First-principles data

SCAN run on monoclinic SbBr3 (antimony tribromide) (C2/m), sheet, number of layers: 2 finished: surface electron affinity = 4.31 eV
PBE0@PBE run on cadmium tin oxide (CdSn5O6), sheet (remark: doubtful) finished: electron affinity = 2.71 eV